Computed values

r2SCAN meta-GGA predicts that LaRu2B2 (space group Fddd) has an electron-phonon resistivity at 300 K of 57 μΩ cm.
r2SCAN meta-GGA predicts that Sc4GeS3 (space group P4/mmm) has an electron-phonon resistivity at 300 K of 39 μΩ cm.
GGA-PBEsol gives ZrMoN (zirconium molybdenum nitride) (space group P4/nmm, no. 129) (+0.5% uniaxial strain parallel to [110]) an electron-phonon resistivity at 300 K of 18 μΩ cm.
As measured, V2AlC (MAX phase) has a resistivity of 25 μΩ cm (300 K, residual resistivity ratio 7.1). GGA-PBEsol predicts that V2AlC (vanadium aluminum carbide) (space group R3m, no. 160) has an electron-phonon resistivity at 300 K of 16 μΩ cm.
r2SCAN meta-GGA gives Zr5Si4 (zirconium silicide) (space group P41212, no. 92) an electron-phonon resistivity at 300 K of 82 μΩ cm.
GGA-PBEsol predicts that ScAu2Sb (space group I4/mmm) has an electron-phonon resistivity at 300 K of 22 μΩ cm.